Computed values

crystal, space group, theory, remark, Pugh ratio (K/G), longitudinal speed of sound [km s⁻¹], transverse elastic wave velocity vt [km s⁻¹], mean sound speed [km s⁻¹], Debye temp. [K], minimum lattice thermal conductivity [W m-1 K-1]
CeO, Fm-3m, r2SCAN+U, "metallic, and in good metals electrons carry most of the heat", 1.87, 5.31, 2.97, 3.30, 388, 0.98
Ti4Al2ON, P-3m1, r²SCAN, "metallic, and in good metals electrons carry most of the heat", 1.44, 8.54, 5.13, 5.68, 720, 1.9